- PtC₈H₁₂S₄ (space group P-1): r2SCAN meta-GGA r2SCAN gap without the coupling 0.45 eV
- ClCsF₂ (space group Pnnm): r2SCAN meta-GGA r2SCAN gap without the coupling 4.29 eV